Simulation summary

r2SCAN gives AlFe5Si4 [C2/m] a cell volume V (20 atoms) of 206.4 Å³ and a volume per atom of 10.32 Å³. r2SCAN gives N2Zr3 [R-3c] a cell volume V (hexagonal axes) of 434.2 Å³ and a number of atoms in the cell of 30. PET-OMat-S (machine-learned potential) predicts that GeSiTi [Fdd2] has a cell volume V of 364.0 Å³, a number of atoms in the cell of 24 and a volume per atom of 15.17 Å³. MEAM (force field) gives CoMn [Cmcm] a cell volume V of 184.3 Å³ and a number of formula units Z of 8. r²SCAN+rVV10 gives CaPd5 [P6/mmm] a cell volume V (Z = 1) of 105.9 Å³ and a volume per atom of 17.65 Å³. SevenNet-0 (machine-learned potential) gives CCr2Mo4N5 [P3m1] a cell volume V of 117.4 Å³, a number of atoms in the cell of 12 and a volume per atom of 9.781 Å³. MACE-MPA-0 (machine-learned potential) gives FeCo6 [R-3m] a cell volume V (hexagonal axes, 21 atoms) of 233.2 Å³ and a volume per atom of 11.11 Å³. r²SCAN+rVV10 predicts that Pb5SrTe6 [C2/m] has a cell volume V (24 atoms) of 834.0 Å³. MACE-MPA-0 (machine-learned potential) predicts that Be2Mg3Se5 [R3m] has a cell volume V (hexagonal axes) of 692.0 Å³ and a number of formula units Z of 3. WC predicts that LiMgHgAs [F-43m] has a cell volume V of 297.5 Å³ and a number of atoms in the cell of 16. r2SCAN predicts that Sr4Al3GaSi4H4 [P3m1] has a cell volume V of 304.6 Å³ and a number of formula units Z of 1. r²SCAN+rVV10 predicts that Br2IV [Ama2] has a cell volume V (16 atoms) of 487.8 Å³.